Simulation summary

Within r²SCAN, Zr3RhAu2Al3 (space group No. 189) is found to have a mean Bader effective charge Q_B of Zr of 1.67 e, a mean Bader effective charge Q_B of Rh of -3.56 e, a mean Bader effective charge Q_B of Au of -2.88 e and a mean Bader effective charge Q_B of Al of 1.43 e.

Within GGA-PBEsol, Mg4TiSnO8 (space group No. 2) (-0.5% (001) biaxial strain) (remark: doubtful) is found to have a hole effective mass (harmonic mean over directions) of 2.169 m_e.